formula & symmetry & method & SC transition temperature (mu star = 0.10) [K] & SC transition temperature (mu star = 0.16) [K] \\
\hline
half-Heusler LiInSn & - & PBEsol + spin-orbit coupling & 0.00 & 0.00 \\
Zr2N & P42/mnm, no. 136 & r²SCAN & 1.2 & 0.17 \\